First-principles data

- trigonal TlCo2ScSe4 (P-3m1): DFT (r2SCAN) net moment 0.00 μB per formula unit
- orthorhombic La2SiAs (Cmcm): r2SCAN+rVV10 net moment 0.00 μB per formula unit
- SrNi2P2 (I4/mmm): DFT (PBEsol) net moment 0.00 μB per formula unit
- RbTiSe2 (C2/c): PBEsol+SOC (remark: other calculations of this phase find no net moment) net moment 1.0 μB per formula unit